DFT results

formula, space group, functional, remark, result
orthorhombic hafnium germanate, "Cmmm, #65", GGA-PBEsol, -, cell volume (Z = 2) 131.1 Å³
monoclinic NbPdS3, "C2/c, #15", r2SCAN+rVV10, -, volume of the unit cell 1503 Å³; number of formula units Z 16
orthorhombic PbMgSe2, "Pmmn, #59", r2SCAN+rVV10, -, unit cell volume 230.6 Å³; number of formula units Z 2
orthorhombic CoPd5GeSi2, "Amm2, #38", r²SCAN, -, unit cell volume 251.4 Å³; number of formula units Z 2
Na2SrGeSb2(PO4)6, C2/c, r²SCAN, -, unit-cell volume 1832 Å³; number of atoms in the cell 144
V2Ni4Al3Ga3, I4/mmm, rVV10, -, volume of the conventional unit cell (24 atoms) 312.2 Å³
HfGe, Fm-3m, SevenNet-0 (machine-learned potential), -, unit cell volume 160.1 Å³; number of formula units Z 4
VMnFeMg, P42/mmc, r²SCAN, doubtful, volume of the conventional unit cell (Z = 2) 119.2 Å³
TaWMoSi6, Cm, DFT-LDA, -, cell volume V (18 atoms) 242.1 Å³
tetragonal ordered CsIn0.5Ga0.5Se2, "I-42m, #121", GGA-PBEsol, -, conventional cell volume (16 atoms) 500.2 Å³
trigonal LiCu5Br6, "P3m1, #156", r2SCAN+rVV10, -, unit cell volume 263.8 Å³; number of formula units Z 1; volume per atom 21.98 Å³
trigonal Mo3Se4Te2, "P-3m1, #164", rev-vdW-DF2, -, cell volume 198.3 Å³; number of formula units Z 1
PbSbAsO6, P312, MACE-MPA-0 (machine-learned potential), -, volume of the conventional unit cell 128.4 Å³; number of formula units Z 1; volume per atom 14.27 Å³
orthorhombic Sb3SeS, "Cmcm, #63", rev-vdW-DF2, -, unit cell volume (20 atoms) 531.6 Å³
rhombohedral CaCS3, "R-3c, #167", GGA-PBEsol, -, "unit cell volume (hexagonal axes, 30 atoms) 666.0 Å³"
Si3CSn2, Imm2, PET-OMAD-S (machine-learned potential), -, cell volume 244.0 Å³; number of atoms in the cell 12